crystal	space group	method	result
fcc Ru	-	DFT (PBEsol)	cell volume V (4 atoms) 53.47 Å³
layered double perovskite La2CuSnO6	-	DFT (r2SCAN)	volume of the unit cell 522.0 Å³; number of formula units Z 4
Pd2Pt2Cu	P-3m1, trigonal	DFT (r2SCAN)	unit cell volume 72.45 Å³; number of formula units Z 1
BaCd2Sb2	P-3m1, trigonal	r2SCAN+rVV10	volume of the unit cell 160.6 Å³; number of atoms in the cell 5; volume per atom 32.12 Å³
InGaBi2	P-4m2	DFT (PBEsol)	conventional cell volume (4 atoms) 110.1 Å³; volume per atom 27.52 Å³
CuCNSe	P63mc, hexagonal	MACE-MPA-0 (machine-learned potential)	cell volume V (8 atoms) 158.5 Å³; volume per atom 19.82 Å³
YBS3	C2/m, monoclinic	DFT (r2SCAN)	volume of the conventional unit cell 364.2 Å³; number of atoms in the cell 20; volume per atom 18.21 Å³
W3Al5	Pmmm	DFT (PBEsol)	unit cell volume 119.7 Å³; number of formula units Z 1; volume per atom 14.97 Å³